Within HSE06 hybrid DFT, ordered Sr0.5Ca0.5N2 (C2) is found to have a maximum magnitude of the atomic-sphere moment μ(N) of 0.30 μB.
Within HSE06 hybrid DFT, CrAl19O30 (P1) is found to have a maximum magnitude of the atomic-sphere moment μ(Cr) of 2.42 μB.
Within HSE06 hybrid DFT, CoNiMg30O32 (P4/mmm) is found to have a maximum magnitude of the atomic-sphere moment μ(Co) of 2.62 μB and a maximum magnitude of the atomic-sphere moment μ(Ni) of 1.71 μB.
K3CaCe2O6 (C2/m) was studied in HSE06 hybrid DFT, where its maximum magnitude of the atomic-sphere moment μ(Ce) equals 0.85 μB.
Hg2KFr3F9 (P-3m1) was studied in HSE06 hybrid DFT, where its maximum magnitude of the atomic-sphere moment μ(Hg) equals 0.16 μB and its maximum magnitude of the atomic-sphere moment μ(F) equals 0.12 μB.
Co3(BO3)2 (P21212) was studied in HSE06 hybrid DFT, where its maximum magnitude of the atomic-sphere moment μ(Co) equals 2.64 μB.
Sr4CoSbO8 (Cmmm) was studied in HSE06 hybrid DFT, where its maximum magnitude of the atomic-sphere moment μ(Co) equals 3.06 μB and its maximum magnitude of the atomic-sphere moment μ(O) equals 0.20 μB.
Within HSE06 hybrid DFT, Ba2CuUO6 (I4/m) is found to have a maximum magnitude of the atomic-sphere moment μ(Cu) of 0.74 μB.
Within HSE06 hybrid DFT, Ni6OF11 (Amm2) is found to have a maximum magnitude of the atomic-sphere moment μ(Ni) of 1.82 μB and a maximum magnitude of the atomic-sphere moment μ(O) of 0.84 μB.
IrHg2Na3O6 (C2/m) was studied in HSE06 hybrid DFT, where its maximum magnitude of the atomic-sphere moment μ(Ir) equals 0.93 μB and its maximum magnitude of the atomic-sphere moment μ(O) equals 0.10 μB.
Within HSE06 hybrid DFT, VCdCsBr6 (C2) is found to have a maximum magnitude of the atomic-sphere moment μ(V) of 1.84 μB.
NaMoO(P2O7) (P212121) was studied in HSE06 hybrid DFT, where its maximum magnitude of the atomic-sphere moment μ(Mo) equals 0.42 μB.
MnCaF6 (R-3) was studied in HSE06 hybrid DFT, where its maximum magnitude of the atomic-sphere moment μ(Mn) equals 2.53 μB.
Within HSE06 hybrid DFT, Na3Sr(BO3)2 (P-3m1) is found to have a maximum magnitude of the atomic-sphere moment μ(O) of 0.12 μB.
Na4Mn2(P2O7)F6 (P2/c) was studied in HSE06 hybrid DFT, where its maximum magnitude of the atomic-sphere moment μ(Mn) equals 3.28 μB.
PtCsTeO6 (P312) was studied in HSE06 hybrid DFT, where its maximum magnitude of the atomic-sphere moment μ(Pt) equals 0.33 μB and its maximum magnitude of the atomic-sphere moment μ(O) equals 0.21 μB.